[HSE06 + SOC] tetragonal FOY, electron carriers: S (300 K, doping 1e+18 cm⁻³) = -416 uV/K, S (300 K, doping 1e+19 cm⁻³) = -225 uV/K, S (300 K, doping 1e+20 cm⁻³) = -92 uV/K, S (300 K, doping 1e+21 cm⁻³) = -79 uV/K
[HSE06 + SOC] Sr3CaTe4 (Cmmm), holes: S (300 K, doping 1e+18 cm⁻³) = 454 uV/K, S (300 K, doping 1e+19 cm⁻³) = 260 uV/K, S (300 K, doping 1e+20 cm⁻³) = 97 uV/K, S (300 K, doping 1e+21 cm⁻³) = 27 uV/K
[HSE06 + SOC] GeO6Pt2 (C2/m, monoclinic), electron carriers: S (300 K, doping 1e+18 cm⁻³) = -503 uV/K, S (300 K, doping 1e+19 cm⁻³) = -307 uV/K, S (300 K, doping 1e+20 cm⁻³) = -133 uV/K, S (300 K, doping 1e+21 cm⁻³) = -53 uV/K
[r2SCAN + SOC] HfNbO12P3 (R3c, rhombohedral), holes in the valence band (remark: The holes are so heavy that they may hop rather than move in bands, which the calculation assumes): S (300 K, doping 1e+18 cm⁻³) = 754 uV/K, S (300 K, doping 1e+19 cm⁻³) = 556 uV/K, S (300 K, doping 1e+20 cm⁻³) = 357 uV/K, S (300 K, doping 1e+21 cm⁻³) = 159 uV/K
[HSE06 + SOC] CoPS (Pbca, orthorhombic), electron carriers: S (300 K, doping 1e+18 cm⁻³) = -564 uV/K, S (300 K, doping 1e+19 cm⁻³) = -367 uV/K, S (300 K, doping 1e+20 cm⁻³) = -182 uV/K, S (300 K, doping 1e+21 cm⁻³) = -108 uV/K
[HSE06 + SOC] Lu2(CN2)3 (R-3c), electrons: S (300 K, doping 1e+18 cm⁻³) = -707 uV/K, S (300 K, doping 1e+19 cm⁻³) = -509 uV/K, S (300 K, doping 1e+20 cm⁻³) = -312 uV/K, S (300 K, doping 1e+21 cm⁻³) = -129 uV/K
[HSE06 + SOC] kalsilite (AlKO4Si) (P6_3, hexagonal), holes in the valence band: S (300 K, doping 1e+18 cm⁻³) = 693 uV/K, S (300 K, doping 1e+19 cm⁻³) = 496 uV/K, S (300 K, doping 1e+20 cm⁻³) = 305 uV/K, S (300 K, doping 1e+21 cm⁻³) = 152 uV/K
[HSE06 + SOC] O5Ta2 (Pbam, orthorhombic), holes in the valence band (remark: The holes are so heavy that they may hop rather than move in bands, which the calculation assumes): S (300 K, doping 1e+18 cm⁻³) = 717 uV/K, S (300 K, doping 1e+19 cm⁻³) = 518 uV/K, S (300 K, doping 1e+20 cm⁻³) = 322 uV/K, S (300 K, doping 1e+21 cm⁻³) = 140 uV/K
[r2SCAN + SOC] CsHO5Si2 (Pnma, orthorhombic), electron carriers: S (300 K, doping 1e+18 cm⁻³) = -404 uV/K, S (300 K, doping 1e+19 cm⁻³) = -213 uV/K, S (300 K, doping 1e+20 cm⁻³) = -69 uV/K
[HSE06 + SOC] O22Si4Sr4Ti5 (C2/m, monoclinic), holes in the valence band (remark: The holes are so heavy that they may hop rather than move in bands, which the calculation assumes): S (300 K, doping 1e+18 cm⁻³) = 682 uV/K, S (300 K, doping 1e+19 cm⁻³) = 484 uV/K, S (300 K, doping 1e+20 cm⁻³) = 285 uV/K, S (300 K, doping 1e+21 cm⁻³) = 81 uV/K
[r2SCAN + SOC] SrSn3Te4 (P4/mmm), electrons (remark: The undoped crystal's own electrons and holes change the coefficient by 10 μV/K or more up to 10¹⁹ per cm³ at 600 K and up to 10¹⁹ at 900 K, and the second set's often at heavier doping and lower temperature too. Those values, of which some even have their sign reversed, hang on the gap, and on giving electrons and holes the same relaxation time. r2SCAN usually makes a gap too narrow. HSE06 gives these bands a gap of 0.29 eV): S (300 K, doping 1e+18 cm⁻³) = -212 uV/K, S (300 K, doping 1e+19 cm⁻³) = -116 uV/K, S (300 K, doping 1e+20 cm⁻³) = -73 uV/K, S (300 K, doping 1e+21 cm⁻³) = -48 uV/K
[r2SCAN + SOC] BiSr2 (I4/mmm, tetragonal), holes in the valence band (remark: The undoped crystal's own electrons and holes change the coefficient by 10 μV/K or more up to 10²⁰ per cm³ at 300 K, up to 10²¹ at 600 K and up to 10²¹ at 900 K, and the second set's often at heavier doping and lower temperature too. Those values, of which some even have their sign reversed, hang on the overlap, and on giving electrons and holes the same relaxation time. r2SCAN can close a real gap. HSE06 gives these bands no gap): S (300 K, doping 1e+19 cm⁻³) = 11 uV/K, S (300 K, doping 1e+20 cm⁻³) = 25 uV/K, S (300 K, doping 1e+21 cm⁻³) = 9 uV/K
[r2SCAN + SOC] double perovskite La2LiNbO6, holes in the valence band: S (300 K, doping 1e+18 cm⁻³) = 780 uV/K, S (300 K, doping 1e+19 cm⁻³) = 582 uV/K, S (300 K, doping 1e+20 cm⁻³) = 384 uV/K, S (300 K, doping 1e+21 cm⁻³) = 187 uV/K
[r2SCAN + SOC] keatite (SiO2) (P43212), electrons: S (300 K, doping 1e+18 cm⁻³) = -411 uV/K, S (300 K, doping 1e+19 cm⁻³) = -219 uV/K, S (300 K, doping 1e+20 cm⁻³) = -71 uV/K
[r2SCAN + SOC] Br6Pb4Se (Imm2, orthorhombic), holes in the valence band: S (300 K, doping 1e+18 cm⁻³) = 725 uV/K, S (300 K, doping 1e+19 cm⁻³) = 526 uV/K, S (300 K, doping 1e+20 cm⁻³) = 329 uV/K
[r2SCAN + SOC] BGaH6 (C2/c, monoclinic), electron carriers: S (300 K, doping 1e+18 cm⁻³) = -491 uV/K, S (300 K, doping 1e+19 cm⁻³) = -300 uV/K, S (300 K, doping 1e+20 cm⁻³) = -153 uV/K, S (300 K, doping 1e+21 cm⁻³) = -57 uV/K